Computed values

LaIn3 in Pm-3m, cubic was studied in DFT (PBE), where its volume of the unit cell equals 110.7 Å³, its number of formula units Z equals 1 and its volume per atom equals 27.67 Å³.